Computed values

We ran SevenNet-l3i5 (machine-learned potential) on orthorhombic Ti3VC2Si2 [Pmm2] and found that its volume of the conventional unit cell is 103.0 Å³, its number of formula units Z is 1 and its volume per atom is 12.88 Å³.

When cubic ZnLi2Ge [F-43m] is calculated with r2SCAN+D3, the conventional cell volume is 219.7 Å³ and the number of formula units Z is 4.

We ran DFT (PBEsol) on monoclinic TiZr2N3 [P2/m] and found that its unit-cell volume (12 atoms) is 133.3 Å³.

We ran PET-MAD-S 1.6 (machine-learned potential) on SrClBr [P4/nmm] and found that its unit-cell volume (Z = 2) is 186.3 Å³.

When Sn2P2S6 [Pc] is calculated with HSE06 hybrid DFT (remark: it relaxed far from the starting structure), the cell volume V (Z = 2) is 508.4 Å³.

When Bi2Sn3P6 [R3m] is calculated with SevenNet-l3i5 (machine-learned potential), the cell volume V (hexagonal axes, 33 atoms) is 763.1 Å³.

When tetragonal copper monoxide [P42/mmc] is calculated with DFT (PBEsol), the cell volume V (Z = 2) is 43.26 Å³.

When orthorhombic RbHBrF [Ima2] is calculated with r2SCAN meta-GGA, the unit cell volume (16 atoms) is 397.1 Å³.